DFT results

Compound & Symmetry & Method & Result \\
\hline
Nd$_{11}$As$_{11}$Se$_{10}$ & C2/m & r2SCAN+rVV10 & cell volume V 1568 Å³; number of formula units Z 2 \\
In4SiGe3O14 & P1 & HSE06 & cell volume V 277.5 Å³; number of formula units Z 1 \\
MgScZrIr & F-43m & r2SCAN+D3(BJ)-ATM & cell volume V (Z = 4) 297.6 Å³ \\
Ca5MgSe6 & P-62m & HSE06 & cell volume V (12 atoms) 369.7 Å³; volume per atom 30.81 Å³ \\